First-principles data

hybrid DFT (HSE06) predicts that Cu4Er4K2S9 (space group C2/m, No. 12) (remark: 4f levels left out) has a theoretical electronic band gap of 1.86 eV.
DFT (r2SCAN) gives ordered TaNiGe0.5Si0.5 (space group Pmc2_1, No. 26) a shear modulus G of 95.7 GPa, an E of 252 GPa, a negative ratio of transverse to axial strain of 0.32, a crystal density of 11.8 g/cm^3, a B of 227 GPa and a universal elastic anisotropy index of 0.40.